| Crystal | Space group | Functional | Result |
|---|---|---|---|
| Ca5IrSi2 | Fmmm | DFT (r2SCAN) | unit cell volume (64 atoms) 1680 Å³; volume per atom 26.25 Å³ |
| hexagonal UPdIn | #189 | DFT (LDA) | unit cell volume 182.2 Å³; number of formula units Z 3 |
| trigonal Cu$_{3}$VO$_{3}$ | #162 | r2SCAN+U | unit cell volume (Z = 2) 157.5 Å³ |
| HgSbP | P3m1 | optB86b-vdW | unit cell volume (3 atoms) 74.01 Å³; volume per atom 24.67 Å³ |
| orthorhombic MnCuAs | #62 | DFT (r2SCAN) | unit cell volume (12 atoms) 181.9 Å³ |
| Ga4SbP3 | P63mc | BEEF-vdW | unit cell volume 370.0 Å³; number of formula units Z 2 |
| monoclinic Sc$_{3}$Co$_{6}$AlIn$_{2}$ | #12 | r2SCAN+rVV10 | unit cell volume 334.4 Å³; number of formula units Z 2; volume per atom 13.93 Å³ |
| orthorhombic Ti$_{5}$NbTa$_{2}$C$_{6}$ | #38 | hybrid DFT (HSE06) | unit cell volume 324.8 Å³; number of atoms in the cell 28 |
| orthorhombic Y$_{2}$Ru$_{3}$Ga$_{5}$ | #72 | DFT (r2SCAN) | unit cell volume 708.0 Å³; number of atoms in the cell 40; volume per atom 17.70 Å³ |
| chalcopyrite CuGaSe2 | I-42d | DFT-PBE | unit cell volume (16 atoms) 363.3 Å³; volume per atom 22.70 Å³ |
| hexagonal Ba$_{2}$Zn$_{2}$SiPb | #187 | DFT (LDA) | unit cell volume (Z = 1) 168.3 Å³; volume per atom 28.05 Å³ |
| rhombohedral Na$_{3}$LiZr$_{3}$Se$_{8}$ | #166 | DFT (r2SCAN) | unit cell volume (hexagonal axes, 45 atoms) 1093 Å³ |